## hexagonal NbW3S2Se6 in P-6m2, #187
PBEsol+DMFT results
γ: 7.94 mJ/(mol K²)

## tetragonal HfPtPdAg in I-4m2, #119
PBEsol+DMFT results
γ: 3.412 mJ/(mol K²)

## tetragonal Mg3RhCd2 in P4/mmm, #123
PBEsol+DMFT results
γ: 3.996 mJ/(mol K²)

## rhombohedral Y4Ni2ZnGa in R-3m, #166
PBEsol+DMFT results
γ: 15.856 mJ/(mol K²)

## rhombohedral ScCuO3 in R-3c, #167, cell parameters taken from GdCuO3
PBEsol+DMFT results
γ: 5.210 mJ/(mol K²)

## tetragonal Sc4CoCu3 in P4/mmm, #123, biaxial ε∥ = -1.2%, (001) plane
PBEsol+DMFT results
γ: 17.968 mJ/(mol K²)

## monoclinic NbSn3S2Se6 in P2/m, #10
PBEsol+DMFT results
γ: 5.75 mJ/(mol K²)

## hexagonal ZrNi6Si4 in P-6m2, #187
PBEsol+DMFT results
γ: 23.96 mJ/(mol K²)